First-principles data

Calculations on orthorhombic NiY2Te (#63) with DFT (r2SCAN) yield a plasma frequency of 2.34 eV, a rms Fermi velocity of 3.02 ×10⁵ m/s, a resistivity times mean free path of 28.6 ×10⁻¹⁶ Ω m², a lowest plasma frequency of 1.03 eV, a highest plasma frequency of 2.93 eV and a resistivity times mean free path along best axis of 18.2 ×10⁻¹⁶ Ω m².
Calculations on monoclinic CuMnHf4P2 (#6) with DFT (r2SCAN) yield a plasma frequency of 2.58 eV, a rms Fermi velocity of 3.30 ×10⁵ m/s, a resistivity times mean free path of 26.3 ×10⁻¹⁶ Ω m², a lowest plasma frequency of 1.66 eV, a highest plasma frequency of 3.57 eV and a resistivity times mean free path along best axis of 15.1 ×10⁻¹⁶ Ω m².
With DFT (r2SCAN), we obtain for orthorhombic SnNiGe (#62) a plasma frequency of 5.43 eV, a rms Fermi velocity of 7.52 ×10⁵ m/s, a resistivity times mean free path of 13.5 ×10⁻¹⁶ Ω m², a lowest plasma frequency of 5.19 eV, a highest plasma frequency of 5.68 eV and a resistivity times mean free path along best axis of 12.4 ×10⁻¹⁶ Ω m².
Calculations on orthorhombic SnZn3Sc2 (#69) with DFT (r2SCAN) yield a plasma frequency of 3.48 eV, a rms Fermi velocity of 3.96 ×10⁵ m/s, a resistivity times mean free path of 17.6 ×10⁻¹⁶ Ω m², a lowest plasma frequency of 3.28 eV, a highest plasma frequency of 3.60 eV and a resistivity times mean free path along best axis of 16.1 ×10⁻¹⁶ Ω m².
Calculations on tetragonal Pd9Nb2Te (#123) with DFT (r2SCAN) yield a plasma frequency of 2.71 eV, a rms Fermi velocity of 3.80 ×10⁵ m/s, a resistivity times mean free path of 28.7 ×10⁻¹⁶ Ω m², a lowest plasma frequency of 2.10 eV, a highest plasma frequency of 2.97 eV and a resistivity times mean free path along best axis of 22.9 ×10⁻¹⁶ Ω m².
With DFT (r2SCAN), we obtain for TaMnFeCo (F-43m) a plasma frequency of 3.56 eV, a rms Fermi velocity of 3.81 ×10⁵ m/s, a resistivity times mean free path of 16.5 ×10⁻¹⁶ Ω m² and a spin polarisation of current of 80 %.
With DFT (r2SCAN), we obtain for Cu2Au7Ga2 (C2/m) a plasma frequency of 5.98 eV, a rms Fermi velocity of 8.58 ×10⁵ m/s, a resistivity times mean free path of 12.4 ×10⁻¹⁶ Ω m², a lowest plasma frequency of 5.68 eV, a highest plasma frequency of 6.21 eV and a resistivity times mean free path along best axis of 11.8 ×10⁻¹⁶ Ω m².
With DFT (r2SCAN), we obtain for tetragonal Zn2MoTi5 (#139) a plasma frequency of 3.30 eV, a rms Fermi velocity of 2.80 ×10⁵ m/s, a resistivity times mean free path of 13.5 ×10⁻¹⁶ Ω m², a lowest plasma frequency of 2.31 eV, a highest plasma frequency of 3.70 eV and a resistivity times mean free path along best axis of 11.0 ×10⁻¹⁶ Ω m².